Calculated properties

Within r²SCAN, PdCu2Zn [No. 123] is found to have an elastic constant (C11) of 212 GPa, an elastic constant (C12) of 138 GPa, an elastic constant (C13) of 132 GPa, an elastic constant (C33) of 214 GPa, an elastic constant (C44) of 92.6 GPa and an elastic constant (C66) of 90.3 GPa.

Within r²SCAN, LaTaO4 [No. 61] is found to have a density of 7.67 g/cm³.

Within r²SCAN, NbNi6Ga [No. 187] is found to have an absorption of a small sphere in water (400 to 700 nm) of 9.8 μm²/μm³ and an absorption of a small sphere in water (700 to 1350 nm) of 3.1 μm²/μm³.

Within r²SCAN, CaCu2In3 [No. 63] is found to have a unscreened plasma energy of free electrons of 2.99 eV, a least unscreened plasma energy over polarisations of 2.48 eV, a lowest plasmon of 11.51 eV, a plasmonic quality −ε1/ε2 at 633 nm of 0.19, a sunlight absorbed by an opaque piece of 36 % and a daylight through a 10 nm film of 13 %.